tetragonal Al2MnSi (space group P4_2/mnm) by r2SCAN => unit cell volume (Z = 4) 241.8 Å³
Be3AlN3 (space group P63/mmc) by r2SCAN => volume of the unit cell (Z = 2) 100.9 Å³
InAl4P5 (space group I-4m2) by r2SCAN+D3(BJ) => conventional cell volume (20 atoms) 424.6 Å³
2H-CuO2Y by vdW-DF => cell volume V 130.3 Å³, number of atoms in the cell 8
monoclinic ordered Sn0.5Ge0.125Si0.375 (space group Pm) by PBE => unit-cell volume (8 atoms) 226.9 Å³
B2 AlNi by r2SCAN => cell volume 23.42 Å³, number of atoms in the cell 2, volume per atom 11.71 Å³
orthorhombic As3GaIn3Sb (space group Pmm2) by LDA => cell volume V 220.6 Å³, number of atoms in the cell 8
hexagonal LaZn4Zr (space group P6/mmm) by r2SCAN => unit-cell volume 120.9 Å³, number of formula units Z 1
Ti2FeIn (space group P-1) by PET-OMat-S (machine-learned potential) => cell volume 134.5 Å³, number of formula units Z 2, volume per atom 16.81 Å³
RuB2 (space group Pmmn) by AM05 => unit cell volume (Z = 2) 52.93 Å³
trigonal CNTaTi (space group P3m1) by PBE => unit cell volume 43.79 Å³, number of formula units Z 1
gittinsite (CaO7Si2Zr) by r2SCAN => cell volume 273.2 Å³, number of atoms in the cell 22